## Bi2SeO10Te2 (space group C2/c, No. 15)
r²SCAN results
constant-volume heat capacity (Cv, 50 K): 86 J/(mol K)
constant-volume heat capacity (Cv, 100 K): 159 J/(mol K)
constant-volume heat capacity (Cv, 200 K): 244 J/(mol K)
constant-volume heat capacity (Cv, 298 K): 291 J/(mol K)
constant-volume heat capacity (Cv, 600 K): 346 J/(mol K)
constant-volume heat capacity (Cv, 1000 K): 363 J/(mol K)

## NiSe (space group R-3m, No. 166)
PBEsol+DMFT results
electronic specific heat coefficient C_el/T: 4.778 mJ/(mol K²)

## Cu2Ni3Co (space group P3m1, No. 156)
PBEsol+DMFT results
electronic specific heat coefficient C_el/T: 54.264 mJ/(mol K²)

## V6CO2 (space group P-31m, No. 162)
PBEsol+DMFT results
electronic specific heat coefficient C_el/T: 25.119 mJ/(mol K²)

## Au2ZrSc2 (space group P4/mbm, No. 127)
r²SCAN results
formation energy relative to the convex hull: 66 meV atom⁻¹
cohesive energy: 4.75 eV per atom
DOS at the Fermi level: 0.83 per eV per atom
unenhanced Sommerfeld coefficient γ: 9.80 mJ/(mol K²)
ρ_calc: 9.25 g/cm3
energy of formation including the spin-orbit interaction: -0.676 eV per atom

## V2ZrHfSe8 (space group P2/m, No. 10)
PBEsol+DMFT results
electronic specific heat coefficient C_el/T: 55.02 mJ/(mol K²)

## Al3Sc2Y3 (space group Immm, No. 71)
r²SCAN results
formation energy relative to the convex hull: 39 meV atom⁻¹
cohesive energy: 4.25 eV per atom
DOS at the Fermi level: 0.65 per eV per atom
unenhanced Sommerfeld coefficient γ: 12.24 mJ/(mol K²)
ρ_calc: 3.81 g/cm3

## PdTiGe (space group P-6m2, No. 187)
PBEsol+DMFT results
electronic specific heat coefficient C_el/T: 4.779 mJ/(mol K²)

## BiSnRh (space group F-43m, No. 216)
r²SCAN results
formation energy relative to the convex hull: 122 meV atom⁻¹
cohesive energy: 3.87 eV per atom
DOS at the Fermi level: 0.58 per eV per atom
unenhanced Sommerfeld coefficient γ: 4.08 mJ/(mol K²)
ρ_calc: 10.27 g/cm3
energy of formation including the spin-orbit interaction: -0.166 eV per atom

## La8Ge5S (space group I-4, No. 82)
r²SCAN results
formation energy relative to the convex hull: 39 meV atom⁻¹
cohesive energy: 4.97 eV per atom
DOS at the Fermi level: 0.70 per eV per atom
unenhanced Sommerfeld coefficient γ: 23.1 mJ/(mol K²)
ρ_calc: 6.21 g/cm3

## Bi2PdNiSr (space group P2_1/m, No. 11)
r²SCAN results
formation energy relative to the convex hull: 45 meV atom⁻¹
cohesive energy: 3.51 eV per atom
DOS at the Fermi level: 0.48 per eV per atom
unenhanced Sommerfeld coefficient γ: 5.65 mJ/(mol K²)
ρ_calc: 9.33 g/cm3
energy of formation including the spin-orbit interaction: -0.446 eV per atom

## Cs2SiP2 (space group Ibam)
r2SCAN+rVV10 results
phonon entropy at 50 K: 39.0 J/(mol K)
phonon entropy at 100 K: 83.5 J/(mol K)
phonon entropy at 200 K: 146.0 J/(mol K)
phonon entropy at 298 K: 189.0 J/(mol K)
phonon entropy at 600 K: 271.5 J/(mol K)
phonon entropy at 1000 K: 334.0 J/(mol K)

## wurtzite-stannite HgCu2SiS4, element: Hg
a learned potential, harmonic, at constant volume, without any electrons' part, on a structure that the potential relaxed and DFT didn't results
constant-volume heat capacity C_V at 298 K (MLIP, harmonic approximation): 175.2 J/(mol K)

## AlTiTa2N2 (space group P4/nmm, No. 129)
PBEsol+DMFT results
electronic specific heat coefficient C_el/T: 9.192 mJ/(mol K²)

## InPt3Sb2 (space group Cmcm, No. 63)
r²SCAN results
formation energy relative to the convex hull: 0.0 meV atom⁻¹
cohesive energy: 4.63 eV per atom
DOS at the Fermi level: 0.37 per eV per atom
unenhanced Sommerfeld coefficient γ: 5.22 mJ/(mol K²)
ρ_calc: 12.74 g/cm3
energy of formation including the spin-orbit interaction: -0.500 eV per atom

## TeO2 (space group Fdd2)
GGA-PBEsol results
remark: doubtful: it relaxed to a cell whose proportions differ from the given one's by over 8%
wavenumber of the lowest-lying optical phonon at the Brillouin zone centre (negative if imaginary): 139.5 cm-1
linear CTE α_avg (300 K): 16.46 ppm/°C
heat-capacity-weighted average of the mode Grüneisen parameters at 300 K: 0.707
C_P(T = 300 K): 59.85 J/(mol K)
entropy (298.15 K): 69.96 J/(mol K)
experimental value: TeO2 (P41212): standard entropy = 16.99 cal/(mol K) (298 K); TeO2 (amorphous): linear thermal expansion coefficient = 17 10⁻⁶/K; TeO2 (tetragonal, P41212): Grüneisen parameter = 0.873 (293 K, thermodynamic, from measured expansion, bulk modulus and heat capacity), heat capacity = 64.06 J/(mol K) (298 K)

## Fe2B (space group Fddd, No. 70)
r²SCAN results
formation energy relative to the convex hull: 6 meV atom⁻¹
cohesive energy: 5.41 eV per atom
DOS at the Fermi level: 0.53 per eV per atom
unenhanced Sommerfeld coefficient γ: 3.75 mJ/(mol K²)
ρ_calc: 7.39 g/cm3
experimental value: Fe2B (I4/mcm): Sommerfeld coefficient = 10.641 mJ/(mol K²), density = 7.336 g/cm³ (X-ray)

## Ti4ScSe8 (space group C2, No. 5)
a learned potential, quasi-harmonic to first order, at constant pressure, without any electrons' part, on a structure that the potential relaxed and DFT didn't results
heat capacity at constant pressure at 300 K by a learned potential: 309 J/(mol K)

## NbTaSe3 (space group P2_1/m, No. 11)
r²SCAN results
formation energy relative to the convex hull: 24 meV atom⁻¹
cohesive energy: 5.33 eV per atom
DOS at the Fermi level: 0.32 per eV per atom
unenhanced Sommerfeld coefficient γ: 3.75 mJ/(mol K²)
ρ_calc: 8.24 g/cm3
energy of formation including the spin-orbit interaction: -0.935 eV per atom

## AuPd2Co (space group R-3m, No. 166)
r²SCAN results
formation energy relative to the convex hull: 78 meV atom⁻¹
cohesive energy: 4.07 eV per atom
DOS at the Fermi level: 0.81 per eV per atom
unenhanced Sommerfeld coefficient γ: 7.64 mJ/(mol K²)
ρ_calc: 13.14 g/cm3
energy of formation including the spin-orbit interaction: 0.010 eV per atom

## HfF4 (space group P4_2/m, No. 84)
r²SCAN results
constant-volume heat capacity (Cv, 50 K): 14.5 J/(mol K)
constant-volume heat capacity (Cv, 100 K): 44.0 J/(mol K)
constant-volume heat capacity (Cv, 200 K): 84.5 J/(mol K)
constant-volume heat capacity (Cv, 298 K): 102.5 J/(mol K)
constant-volume heat capacity (Cv, 600 K): 118.5 J/(mol K)
constant-volume heat capacity (Cv, 1000 K): 122.5 J/(mol K)
experimental value: HfF4 (C2/c): heat capacity = 100.4 J/(mol K) (298.15 K)

## Pt2Ca3P3 (space group Cmcm, No. 63)
r²SCAN results
formation energy relative to the convex hull: 49 meV atom⁻¹
cohesive energy: 4.71 eV per atom
DOS at the Fermi level: 0.25 per eV per atom
unenhanced Sommerfeld coefficient γ: 4.80 mJ/(mol K²)
ρ_calc: 6.18 g/cm3
energy of formation including the spin-orbit interaction: -1.224 eV per atom

## beta-Ca3N2
r²SCAN results
constant-volume heat capacity (Cv, 50 K): 14.0 J/(mol K)
constant-volume heat capacity (Cv, 100 K): 48.0 J/(mol K)
constant-volume heat capacity (Cv, 200 K): 90.5 J/(mol K)
constant-volume heat capacity (Cv, 298 K): 107.0 J/(mol K)
constant-volume heat capacity (Cv, 600 K): 120.0 J/(mol K)
constant-volume heat capacity (Cv, 1000 K): 123.0 J/(mol K)
experimental value: Ca3N2 (Ia-3): heat capacity = 26.89 cal/(mol K) (293 K)

## AlAuNb4C2 (space group P-6m2, No. 187)
r²SCAN results
formation energy relative to the convex hull: 24 meV atom⁻¹
cohesive energy: 6.53 eV per atom
DOS at the Fermi level: 0.37 per eV per atom
unenhanced Sommerfeld coefficient γ: 6.88 mJ/(mol K²)
ρ_calc: 8.69 g/cm3
energy of formation including the spin-orbit interaction: -0.543 eV per atom